HfGeO4 (P-42_1m, no. 113); AM05; volume of the conventional unit cell (Z = 2) 133.0 Å³
Ag4TiTe4 (I-42m, no. 121); HSE06; volume of the conventional unit cell (18 atoms) 538.3 Å³; volume per atom 29.91 Å³
MoRuP (P-62m, no. 189); HSE06; volume of the conventional unit cell (Z = 3) 119.3 Å³
HfPdCuSn2 (I-4m2, no. 119); vdW-DF-cx; volume of the conventional unit cell (Z = 2) 192.8 Å³
CaVNiP2 (I-4m2, no. 119); r2SCAN; volume of the conventional unit cell 165.7 Å³; number of formula units Z 2
MoZn4In7Sn4Sb15Br (P1, no. 1); r²SCANh; volume of the conventional unit cell (32 atoms) 1040 Å³
Co3Al2Se6 (R3, no. 146); r2SCAN; volume of the conventional unit cell (hexagonal axes) 776.8 Å³; number of atoms in the cell 33
ScRhGa5 (P4/mmm); HISS; volume of the conventional unit cell (7 atoms) 116.4 Å³; volume per atom 16.63 Å³
SrPbHf2O6 (Pmn21); r2SCAN; volume of the conventional unit cell 276.2 Å³; number of atoms in the cell 20
HfTiGe (Ima2, no. 46); r2SCAN; volume of the conventional unit cell 213.0 Å³; number of atoms in the cell 12; volume per atom 17.75 Å³
MoSTe (P6_3mc, no. 186); vdW-DF2; volume of the conventional unit cell 148.6 Å³; number of atoms in the cell 6; volume per atom 24.76 Å³
Sn2SSe (R-3m, no. 166); CHGNet 0.3.0 (machine-learned potential); volume of the conventional unit cell (hexagonal axes) 316.7 Å³; number of formula units Z 3; volume per atom 26.39 Å³
C6H12CuN4OS2 (Cc, no. 9); r²SCAN+rVV10; volume of the conventional unit cell 1112 Å³; number of formula units Z 4; volume per atom 10.69 Å³
BeMg3S2Te2 (R3m, no. 160); HISS; volume of the conventional unit cell (hexagonal axes) 601.0 Å³; number of formula units Z 3; volume per atom 25.04 Å³
Y3PtGa3Si2 (P-62m, no. 189); r2SCAN; volume of the conventional unit cell 173.4 Å³; number of formula units Z 1
La3Al2 (Immm); r2SCAN; volume of the conventional unit cell 292.4 Å³; number of atoms in the cell 10